Simulation summary

When CdI2-type TiBr₂ is calculated with rev-vdW-DF2, the max. atomic moment is 1.27 Bohr magnetons, the saturation magnetisation μ_0M_s is 0.00 T, the modulus of the electron spin polarization P(E_F) is 0.0 % and the magnetic energy difference ΔE = E_other − E_FM (lowest-energy other order) is -73 meV per magnetic atom. We ran r2SCAN on GdNi₈BeSi₄ [I4/mcm, tetragonal] (remark: the magnetic order is undecided) and found that its max. atomic moment is 7.07 Bohr magnetons, its saturation magnetisation μ_0M_s is 0.00 T, its modulus of the electron spin polarization P(E_F) is 0.0 % and its magnetic energy difference ΔE = E_other − E_FM (lowest-energy other order) is -1 meV per magnetic atom. When CaCe₂Os₃Si₃ [P4/nmm, tetragonal] is calculated with r2SCAN, the max. atomic moment is 0.93 Bohr magnetons, the saturation magnetisation μ_0M_s is 0.15 T, the modulus of the electron spin polarization P(E_F) is 17 % and the magnetic energy difference ΔE = E_other − E_FM (lowest-energy other order) is 0.0 meV per magnetic atom. When MnTiCl₅ [P2/c, monoclinic] is calculated with r²SCAN+U (remark: the magnetic order is undecided), the max. atomic moment is 4.51 Bohr magnetons, the saturation magnetisation μ_0M_s is 0.40 T and the magnetic energy difference ΔE = E_other − E_FM (lowest-energy other order) is 0.0 meV per magnetic atom. We ran r2SCAN on BaMn4Sn2 [P42/mnm] and found that its max. atomic moment is 4.16 Bohr magnetons, its saturation magnetisation μ_0M_s is 0.00 T, its modulus of the electron spin polarization P(E_F) is 0.0 % and its magnetic energy difference ΔE = E_other − E_FM (lowest-energy other order) is -104 meV per magnetic atom. When CaLaMn₂Ge₂ [P4mm, tetragonal] is calculated with PBE, the max. atomic moment is 3.22 Bohr magnetons, the saturation magnetisation μ_0M_s is 0.00 T, the modulus of the electron spin polarization P(E_F) is 0.0 % and the magnetic energy difference ΔE = E_other − E_FM (lowest-energy other order) is -164 meV per magnetic atom. We ran r²SCAN+U on CdCrF₅ [C2/c, monoclinic] and found that its max. atomic moment is 2.38 Bohr magnetons, its saturation magnetisation μ_0M_s is 0.00 T and its magnetic energy difference ΔE = E_other − E_FM (lowest-energy other order) is -2 meV per magnetic atom. We ran PBE on LiBaCoGe [P2₁/m, monoclinic] and found that its max. atomic moment is 0.91 Bohr magnetons, its saturation magnetisation μ_0M_s is 0.00 T, its modulus of the electron spin polarization P(E_F) is 0.0 % and its magnetic energy difference ΔE = E_other − E_FM (lowest-energy other order) is -7 meV per magnetic atom. We ran r2SCAN on Ru2VSb [Fm-3m] and found that its max. atomic moment is 1.89 Bohr magnetons, its saturation magnetisation μ_0M_s is 0.00 T and its magnetic energy difference ΔE = E_other − E_FM (lowest-energy other order) is -36 meV per magnetic atom. We ran r2SCAN on TiMn₄BeGa₂ [R3m, rhombohedral] and found that its max. atomic moment is 3.56 Bohr magnetons, its saturation magnetisation μ_0M_s is 0.54 T, its modulus of the electron spin polarization P(E_F) is 18 % and its magnetic energy difference ΔE = E_other − E_FM (lowest-energy other order) is -165 meV per magnetic atom. When Li₂VN₂ [Ibam, orthorhombic] is calculated with r2SCAN, the max. atomic moment is 0.68 Bohr magnetons, the saturation magnetisation μ_0M_s is 0.00 T and the magnetic energy difference ΔE = E_other − E_FM (lowest-energy other order) is -8 meV per magnetic atom. We ran PBEsol on Ti₃PbH [Pm3̄m, cubic] (remark: the magnetic order is undecided) and found that its max. atomic moment is 0.13 Bohr magnetons, its saturation magnetisation μ_0M_s is 0.12 T, its modulus of the electron spin polarization P(E_F) is 14 % and its magnetic energy difference ΔE = E_other − E_FM (lowest-energy other order) is 2 meV per magnetic atom. We ran PBE on LaCo₂Zn₃ [P6/mmm, hexagonal] and found that its max. atomic moment is 0.81 Bohr magnetons, its saturation magnetisation μ_0M_s is 0.00 T, its modulus of the electron spin polarization P(E_F) is 0.0 % and its magnetic energy difference ΔE = E_other − E_FM (lowest-energy other order) is -12 meV per magnetic atom. We ran r²SCAN+rVV10 on FeAsTe [P2₁/c, monoclinic] and found that its max. atomic moment is 0.86 Bohr magnetons, its saturation magnetisation μ_0M_s is 0.00 T, its modulus of the electron spin polarization P(E_F) is 0.0 % and its magnetic energy difference ΔE = E_other − E_FM (lowest-energy other order) is -29 meV per magnetic atom. When NiCoCl4 [Imma] is calculated with r²SCAN+U+rVV10, the max. atomic moment is 2.67 Bohr magnetons, the saturation magnetisation μ_0M_s is 0.48 T and the magnetic energy difference ΔE = E_other − E_FM (lowest-energy other order) is 1 meV per magnetic atom. We ran r2SCAN on FeMo(SO₄)₃ [R3̄, rhombohedral] and found that its max. atomic moment is 3.93 Bohr magnetons, its saturation magnetisation μ_0M_s is 0.10 T and its magnetic energy difference ΔE = E_other − E_FM (lowest-energy other order) is -72 meV per magnetic atom.